Computed values

compound	symmetry	theory	result
Hg1 S1 Te1 Zn1	R3m, #160	GGA-PBE	conventional cell volume (hexagonal axes) 336.2 Å³; number of formula units Z 3; volume per atom 28.02 Å³
Au1 Hf2	I4/mmm, #139	revTPSS	volume of the unit cell (6 atoms) 119.1 Å³
Br1 Cu2 Gd1 I4	I4/m, #87	r2SCAN+rVV10	unit cell volume (16 atoms) 518.6 Å³; volume per atom 32.41 Å³
Ca2Mg2ThGe3O12	I41/acd	r2SCAN meta-GGA	unit-cell volume (Z = 8) 1933 Å³
S1 Se3 Ti1 Zr1	P1, #1	rVV10	volume of the conventional unit cell 142.3 Å³; number of atoms in the cell 6
InCu3O2	P2	DFT-LDA	unit cell volume (12 atoms) 175.3 Å³; volume per atom 14.61 Å³
S1 Se3 Sn1 Zn2	Cm, #8	GGA-PBEsol	cell volume (14 atoms) 336.2 Å³
In1 Sc1 Zn2	P4/mmm, #123	optB86b-vdW	unit-cell volume 73.24 Å³; number of formula units Z 1
Ag1 B1 Hf2 O6	P321, #150	r2SCAN meta-GGA	unit cell volume 118.0 Å³; number of atoms in the cell 10; volume per atom 11.80 Å³
As3 P1 Rh6	Fmm2, #42	r2SCAN meta-GGA	volume of the conventional unit cell (40 atoms) 601.1 Å³; volume per atom 15.03 Å³
Al1 Lu1	Pm-3m, #221	r2SCAN-L	unit cell volume (2 atoms) 42.47 Å³
Ge3 Ni6 Si2 Sn1	Pmn2<sub>1</sub>, #31	r2SCAN meta-GGA	cell volume (24 atoms) 321.6 Å³
high quartz (silicon(IV) oxide)	-	GGA-PBEsol	unit cell volume 124.2 Å³; number of atoms in the cell 9
stannous sulfide	P6<sub>3</sub>/mmc, #194	GGA-PBEsol	cell volume 94.63 Å³; number of formula units Z 2
ScNiIn	Pmma	r2SCAN meta-GGA	cell volume 319.7 Å³; number of formula units Z 6
Co2Si	P63/mmc	PET-OMat-S (machine-learned potential)	volume of the conventional unit cell (Z = 2) 64.19 Å³
Li2 Nb1 O6 Ta1	R3, #146	MACE-MPA-0 (machine-learned potential)	conventional cell volume (hexagonal axes) 329.3 Å³; number of formula units Z 3
S4 Sn3 Zn1	Pm-3m, #221	PET-OMat-S (machine-learned potential)	volume of the unit cell (8 atoms) 185.2 Å³
ilmenite cobalt titanium trioxide	-	r2SCAN+D3	unit cell volume (hexagonal axes) 303.0 Å³; number of formula units Z 6
Co1 O12 Y6	R-3, #148	HSE06 hybrid DFT	unit-cell volume (hexagonal axes) 740.7 Å³; number of formula units Z 3
Ta<sub>2</sub>GaC MAX phase	P6<sub>3</sub>/mmc, #194	GGA-PBEsol	unit-cell volume 111.8 Å³; number of formula units Z 2
Bi1 La1 O4	C2/c, #15	HSE06 hybrid DFT	conventional cell volume (24 atoms) 353.1 Å³
iron(II) pyroborate	P-1, #2	LAK	cell volume V (Z = 2) 185.4 Å³; volume per atom 10.30 Å³
Cu5 Ge2	Cmcm, #63	revTPSS	conventional cell volume (Z = 4) 363.7 Å³
C1 Ga2 N1 Ta4	P-3m1, #164	PET-OMat-S (machine-learned potential)	unit cell volume (8 atoms) 114.7 Å³
layered antiperovskite Na<sub>4</sub>OI<sub>2</sub>	-	GGA-PBEsol	cell volume V 340.9 Å³; number of formula units Z 2
yttrium manganate	P6<sub>3</sub>cm, #185	vdW-DF2	volume of the conventional unit cell (30 atoms) 394.8 Å³
zinc iron oxide	Imma, #74	r2SCAN meta-GGA	cell volume (Z = 4) 294.3 Å³
rutile titanium(IV) oxide	-	GGA-PBEsol	volume of the conventional unit cell (6 atoms) 62.06 Å³
Cd1 Hg3 Se4	I-42m, #121	SOGGA	volume of the conventional unit cell 455.2 Å³; number of formula units Z 2
Al1 Ga2 Mn3	Cmmm, #65	SevenNet-l3i5 (machine-learned potential)	unit cell volume (Z = 2) 160.2 Å³
Cu3 Sn1	Immm, #71	SG4	volume of the conventional unit cell 110.7 Å³; number of atoms in the cell 8